Crystal, Symmetry, Theory, Result, experiment
Al2 Ge3 N4, "P2_1, no. 4", "PET-MAD, harmonic, at constant volume, on a structure that the potential relaxed and DFT didn't", harmonic heat capacity at 298 K by a learned potential 155.7 J/(mol K), -
cadmium sulfide (CdS), "Pmmn, no. 59", r2SCAN+rVV10, vibrational entropy (50 K) 15.4 J/(mol K); vibrational entropy (100 K) 32.2 J/(mol K); vibrational entropy (200 K) 58.2 J/(mol K); vibrational entropy (298 K) 76.0 J/(mol K); vibrational entropy (600 K) 109.6 J/(mol K); vibrational entropy (1000 K) 134.8 J/(mol K), "CdS (hexagonal, P63mc): standard entropy 68 J/(mol K)"